Calculated properties

Q: What does r2SCAN+rVV10 give for the 197Au nuclear gamma resonance (NGR) spectrum of cubic SrCaAuBi (space group F-43m, no. 216)?
A: The quadrupole splitting (Au) is 0.00 mm/s.